Computed values

r²SCAN run on AlScK2O4 in I-4 finished: in-plane (ab) electron effective mass = 0.50 mₑ, electron m* (∥ c) = 0.47 mₑ
r2SCAN+U run on yavapaiite-type BaMoP2O8 finished: electron effective mass me* along the a direction = 4.2 mₑ, electron effective mass along the b axis = 10 mₑ
r2SCAN+rVV10 run on C20H13Br2P in P-1 finished: electron effective mass at 14° from the b axis = 2.2 mₑ, electron m* at 22° relative to the a axis = 3.7 mₑ, electron effective mass at 18° from the normal to the ab plane = 9.0 mₑ
r²SCAN run on RhScMgO4 in Imma finished: electron m* (∥ c) = 0.65 mₑ, electron effective mass me* along the a direction = 0.70 mₑ, electron effective mass along the b axis = 0.78 mₑ
r2SCAN+U+rVV10 run on Mn2RbCs2Br7 in I4/mmm finished: in-plane (ab) electron effective mass = 0.33 mₑ, electron m* (∥ c) = 1.1 mₑ
r²SCAN run on KNaCmF6 in P-3 finished: in-plane (ab) electron effective mass = 9.1 mₑ, electron m* (∥ c) = 11 mₑ
r2SCAN+rVV10 run on C6H16F4N2Si in P21 finished: electron m* at 5° relative to [101] = 1.1 mₑ, electron m* at 7° relative to [10−1] = 1.4 mₑ, electron effective mass along the b axis = 2.0 mₑ
r²SCAN run on Sm6TcO12 in R-3 finished: in-plane (ab) electron effective mass = 7.5 mₑ, electron m* (∥ c) = 4.8 mₑ
r2SCAN+rVV10 run on In2Ba3Sb4 in Pnnm finished: electron m* (∥ c) = 0.098 mₑ, electron effective mass me* along the a direction = 0.14 mₑ, electron effective mass along the b axis = 0.18 mₑ
r²SCAN run on Sr3RhCmO6 in R-3c finished: in-plane (ab) electron effective mass = 5.7 mₑ, electron m* (∥ c) = 5.3 mₑ
r2SCAN+rVV10 run on C7H5N (benzonitrile) in Pc finished: electron effective mass in a direction tilted 5 degrees from the c axis = 1.9 mₑ, electron effective mass along the b axis = 2.8 mₑ, me* (5° from a*) = 3.5 mₑ
r²SCAN run on CuZrF6 (copper(II) hexafluorozirconate) in I4/mmm finished: in-plane (ab) electron effective mass = 1.1 mₑ
r²SCAN run on TaRhSr2O6 in I4/m finished: in-plane (ab) electron effective mass = 0.32 mₑ
r2SCAN+rVV10 run on Gd2(C3H2O6)3·6H2O in R32 finished: in-plane (ab) electron effective mass = 13 mₑ
r2SCAN+rVV10 run on InCs5Br6 in C2/m finished: electron m* at 16° relative to the a axis = 1.1 mₑ, electron effective mass along the b axis = 1.4 mₑ, electron effective mass at 16° from the normal to the ab plane = 2.8 mₑ
r2SCAN+rVV10 run on K4ICl3 in Cmmm finished: electron effective mass me* along the a direction = 0.42 mₑ, electron effective mass along the b axis = 0.43 mₑ, electron m* (∥ c) = 0.44 mₑ
r2SCAN+U run on Na3MnSiO7C in P21/m finished: electron effective mass along the b axis = 0.57 mₑ, electron m* (∥ c) = 13 mₑ
r2SCAN+rVV10 run on CuRb5As2 in P63/mmc finished: in-plane (ab) electron effective mass = 0.31 mₑ, electron m* (∥ c) = 0.20 mₑ
r2SCAN+rVV10 run on PuBa3Se7 in Imm2 finished: electron effective mass me* along the a direction = 7.2 mₑ, electron effective mass along the b axis = 23 mₑ, electron m* (∥ c) = 35 mₑ
r²SCAN run on RbTiIO6 in P312 finished: in-plane (ab) electron effective mass = 0.68 mₑ, electron m* (∥ c) = 7.5 mₑ
r2SCAN+rVV10 run on C2H8Br2N2Zn in Ima2 finished: electron m* (∥ c) = 0.71 mₑ, electron effective mass me* along the a direction = 0.81 mₑ, electron effective mass along the b axis = 2.0 mₑ
r2SCAN+rVV10 run on AcSr2KTe4 in P2/m finished: electron effective mass along the b axis = 0.29 mₑ, conduction-band effective mass along the [101] axis = 0.31 mₑ, conduction-band effective mass along the [10−1] axis = 3.5 mₑ
r2SCAN+rVV10 run on C8H12BrNO3 in P1 finished: electron m* at 2° relative to [110] = 1.9 mₑ, electron m* at 15° relative to [1−10] = 24 mₑ
r2SCAN+U run on MoUSr2O6 in P21/c finished: electron effective mass along the b axis = 2.5 mₑ, electron m* at 7° relative to the a axis = 2.6 mₑ, electron effective mass at 7° from the normal to the ab plane = 3.5 mₑ
r²SCAN run on Y3NS3 in P21/c finished: electron effective mass at 4° from the normal to the ab plane = 0.65 mₑ, electron effective mass along the b axis = 1.6 mₑ, electron m* at 4° relative to the a axis = 4.8 mₑ
r2SCAN+U run on Fe(SO4)F (iron fluorosulfate) in C2/c finished: electron m* (∥ c) = 7.8 mₑ, electron effective mass along the b axis = 7.8 mₑ
r2SCAN+rVV10 run on KCuInCl6 in C2 finished: electron m* at 4° relative to [101] = 7.3 mₑ, electron effective mass along the b axis = 8.0 mₑ, electron m* at 4° relative to [10−1] = 19 mₑ
r²SCAN run on ReNa2F6 in P42/mnm finished: in-plane (ab) electron effective mass = 49 mₑ, electron m* (∥ c) = 37 mₑ
r²SCAN run on PbZr3O7 in P21/m finished: electron effective mass along the b axis = 0.89 mₑ, electron m* at 17° relative to the a axis = 1.3 mₑ, electron effective mass at 17° from the normal to the ab plane = 2.7 mₑ
r2SCAN+rVV10 run on CsAsS2 in C2/c finished: electron effective mass along the b axis = 0.60 mₑ, electron m* at 3° relative to the a axis = 0.64 mₑ, electron effective mass at 3° from the normal to the ab plane = 6.7 mₑ
r²SCAN run on ZnCdO2 in P-4m2 finished: in-plane (ab) electron effective mass = 0.10 mₑ, electron m* (∥ c) = 0.13 mₑ
r2SCAN+rVV10 run on C6H10N8S2 in C2/c finished: electron m* at 22° relative to [10−1] = 2.8 mₑ, electron effective mass along the b axis = 6.0 mₑ, electron m* at 17° relative to [101] = 11 mₑ